r²SCAN+SOC gives the (001) face of tetragonal lanthanum vanadate (#88) (11.9 Å film) a surface ionization potential of 7.09 eV.